Simulation summary

| formula | space group | theory | E_form [eV per atom] |
|---|---|---|---|
| NbZr4Ca7O16 | Cm, #8 | r2SCAN | -3.3 |
| MoReSe4 | P-6m2 | rev-vdW-DF2 | -0.4 |
| Ba3BiSnO4 | Pmmn | r2SCAN | -2.2 |
| Al5FeVNb | I4mm, #107 | r2SCAN | -0.3 |
| Y2FeGa8 | P4/mmm | r2SCAN | -0.4 |
| IrVHf | Imma, #74 | r2SCAN | -0.8 |
| Ni2FeY | P63/mmc, #194 | r2SCAN | -0.2 |
| Ni5ZrO10B2 | Pmc21, #26 | r2SCAN+U | -2.0 |
| Ba4O3 | P-43m, #215 | r2SCAN+rVV10 | -2.3 |
| Pd7Mg4Si6 | Im-3m, #229 | r2SCAN | -0.6 |
| TlHg2AgTe4 | I-42m, #121 | MS0 | -0.2 |
| CoFe3In3SnO12 | P63mc | HSE06 | -1.7 |